First-principles data

* orthorhombic Bi24O41V2 (space group No. 16), substitutional Ti impurity at the vanadium site (Ti_V): the study of a defect (r²SCAN, along one configuration coordinate) width of the defect's emission band at half its height, at 300 K 0.56 eV, defect's Huang-Rhys factor 16.9